compound, symmetry, functional, remark, result
Li3As, No. 194, r2SCAN + spin-orbit coupling, "The undoped crystal's own electrons and holes change the coefficient by 10 μV/K or more up to 10¹⁸ per cm³ at 900 K, and the second set's often at heavier doping and lower temperature too. Those values hang on the gap, and on giving electrons and holes the same relaxation time. r2SCAN usually makes a gap too narrow. HSE06 gives these bands a gap of 1.08 eV", intrinsic σ/τ at 600 K 0.00042 ×10¹⁸ per Ω m s; intrinsic σ/τ at 900 K 0.018 ×10¹⁸ per Ω m s
Ta5Ge, No. 65, HSE06, -, formation enthalpy -0.2 eV atom⁻¹